Crystal & Symmetry & Functional & Result \\
\hline
Ba2UTaS6 & No. 166 & r²SCAN+rVV10 & cell volume V (hexagonal axes, 60 atoms) 1533 Å³; volume per atom 25.55 Å³ \\
Ca2Au3In & No. 69 & DFT-r2SCAN & unit-cell volume (48 atoms) 1114 Å³ \\
InGa4N4Sb & No. 160 & DFT (LDA) & unit cell volume (hexagonal axes, Z = 3) 433.7 Å³; volume per atom 14.46 Å³ \\
Co2Cr3MnO8 & R-3m & PBE+U & unit cell volume (hexagonal axes, 42 atoms) 457.8 Å³ \\
Mo2Ru3Ir2Rh & No. 38 & optPBE-vdW & unit cell volume (16 atoms) 231.9 Å³; volume per atom 14.49 Å³ \\
Ta3V3Rh2 & No. 155 & DFT-r2SCAN & unit cell volume (hexagonal axes, 24 atoms) 365.0 Å³ \\
Zr6ZnBi2 & No. 189 & DFT-PBEsol & cell volume V (Z = 1) 198.6 Å³; volume per atom 22.07 Å³ \\
lead metaborate & No. 21 & DFT-PBE & cell volume V (Z = 2) 142.1 Å³; volume per atom 10.15 Å³ \\
germanium monoselenide & No. 12 & r²SCAN+rVV10 & unit-cell volume 420.5 Å³; number of atoms in the cell 16 \\
LiZn2AlS4 & No. 31 & DFT-PBE & cell volume V (16 atoms) 322.1 Å³; volume per atom 20.13 Å³ \\
BaSr2MgSn2O8 & P-3m1 & DFT-r2SCAN & unit cell volume 214.7 Å³; number of formula units Z 1 \\
BaSrF2I2 & No. 11 & DFT-PBEsol & cell volume 412.4 Å³; number of formula units Z 2; volume per atom 34.37 Å³ \\